Simulation summary

## BiMg2Pd in Pmma, orthorhombic
r²SCAN results
electron occupation of the 4d subshell per palladium atom: 9.7
palladium 4d band centre (filled states only, Fermi level at zero): -3.25 eV
electron occupation of the 6s subshell per bismuth atom: 1.9
bismuth 6s band centre (filled states only, Fermi level at zero): -10.84 eV
electron occupation of the 6p subshell per bismuth atom: 3.7
bismuth 6p band centre (filled states only, Fermi level at zero): -2.47 eV

## Al3Ni2 in Immm, orthorhombic, biaxially strained by -2% in the (100) plane
PET-MAD-S 1.6 (machine-learned potential) results
lowest Γ-point phonon frequency excluding acoustic modes (imaginary reported as negative): 104.8 cm^-1

## 2H-WS2 in P63/mmc, Mo on W's site next to a vacancy of S
HSE06 results
Eb for Mo_W⁰ + Va_S⁰ ⇌ (Mo_W–Va_S)⁰ (energy cost of separating the pair): 0.00 eV
Eb for Mo_W⁰ + Va_S⁻¹ ⇌ (Mo_W–Va_S)⁻¹ (energy cost of separating the pair): 0.22 eV

## BeTe(100) [F-43m] with a BaO(100) [Fm-3m] overlayer, fit 2
r2SCAN+rVV10 results
interface separation energy: 1.71 J m-2
shortest distance across the interface: 1.50 Å
interface dipole: -3.78 eV